* rhombohedral MoInO₃ (space group R3̄), temperature: 300: r2SCAN+U 4-phonon to total scattering rate ratio τ_4ph⁻¹/τ_tot⁻¹ for heat-carrying modes (phonon BTE, r2SCAN+U, 300 K) 3.7 %, MFP above which phonons contribute half of κ_L at 300 K from the Boltzmann transport equation with r²SCAN+U 120.4 nm
* rhombohedral MnCo₂MgO₆ (space group R3), temperature: 300: r2SCAN+U 4-phonon to total scattering rate ratio τ_4ph⁻¹/τ_tot⁻¹ for heat-carrying modes (phonon BTE, r2SCAN+U, 300 K) 1.9 %, MFP above which phonons contribute half of κ_L at 300 K from the Boltzmann transport equation with r²SCAN+U 84.9 nm